Simulation summary

- Ba2CdSeO6 in Fm-3m, cubic: PBEsol unit cell volume (Z = 4) 541.6 Å³, volume per atom 13.54 Å³
- Sm3Cr2P3 in Cmcm: PBE unit cell volume 624.6 Å³, number of formula units Z 4
- BaLaNb2O6 in Fm-3m, cubic: r2SCAN unit cell volume 542.4 Å³, number of atoms in the cell 40
- InGaNb2O8 in P2, monoclinic: OFR2 cell volume 135.9 Å³, number of atoms in the cell 12, volume per atom 11.33 Å³
- La2Ni3MnSn4 in P-4m2, tetragonal: PET-OMat-S (machine-learned potential) (remark: not the ground state) cell volume 212.4 Å³, number of formula units Z 1, volume per atom 21.24 Å³
- CaAg2P in Cm: r2SCAN unit-cell volume (Z = 2) 178.6 Å³
- Al3PAs2 in P-3m1, trigonal: PET-OMAD-S (machine-learned potential) volume of the conventional unit cell (6 atoms) 103.8 Å³, volume per atom 17.30 Å³
- GaGe2Bi in I-42d, tetragonal: PET-OMat-S (machine-learned potential) unit cell volume 461.0 Å³, number of formula units Z 4, volume per atom 28.81 Å³